{"compound": "Au3NbTe4", "space_group": "P-43m", "system": "interstitial Nb", "method": "DD-RSH-CAM", "transition level above valence band (+2/+1) [eV]": 0.14, "transition level below conduction band (+2/+1) [eV]": 1.53, "transition level above valence band (+1/0) [eV]": 1.12, "transition level below conduction band (+1/0) [eV]": 0.54, "transition level above valence band (0/-1) [eV]": 1.33, "transition level below conduction band (0/-1) [eV]": 0.34}
{"compound": "Li2CN2", "space_group": "I4/mmm", "system": "V on Li's site", "method": "r2SCAN with HSE06 band edges", "transition level above valence band (-1/-2) [eV]": 4.84}
{"compound": "hexagonal BaGeSi3O9", "space_group": "P-6c2", "system": "nitrogen substituting for oxygen, Wyck. 6k, x/a = 0.41, y/b = 0.26, z/c = 0.25", "method": "r2SCAN with HSE06 band edges", "transition level above valence band (0/-1) [eV]": 2.37, "transition level below conduction band (0/-1) [eV]": 3.63}
{"compound": "BaNdGaO4", "space_group": "P212121", "system": "V on Ga's site", "method": "r2SCAN with HSE06 band edges", "remark": "4f levels left out", "transition level above valence band (-2/-3) [eV]": 4.66, "transition level above valence band (-3/-4) [eV]": 5.28}
{"compound": "Au(SeO3)Cl", "space_group": "P-1", "system": "S on O's site, site 2i at 0.09 0.0 0.68", "method": "r2SCAN+rVV10 with HSE06 band edges", "transition level above valence band (+2/+1) [eV]": 0.04, "transition level below conduction band (+2/+1) [eV]": 2.72, "transition level above valence band (+1/0) [eV]": 0.58, "transition level below conduction band (+1/0) [eV]": 2.18}
{"compound": "tetragonal SnGa2MgAs4", "space_group": "I-42m", "system": "antimony substituting for tin", "method": "r2SCAN+rVV10 with HSE06 band edges", "transition level above valence band (+1/0) [eV]": 1.13, "transition level below conduction band (+1/0) [eV]": 0.03}
{"compound": "wurtzite-stannite CdCu2SiS4", "system": "magnesium substituting for copper", "method": "HSE06", "remark": "further charges may be stable", "transition level above valence band (+1/0) [eV]": 2.30, "transition level below conduction band (+1/0) [eV]": 0.04}
{"compound": "orthorhombic magnesium selenite", "space_group": "Pnma", "system": "copper substituting for magnesium", "method": "r2SCAN with HSE06 band edges", "transition level above valence band (+1/0) [eV]": 0.57, "transition level below conduction band (+1/0) [eV]": 5.04, "transition level above valence band (0/-1) [eV]": 2.76, "transition level below conduction band (0/-1) [eV]": 2.85}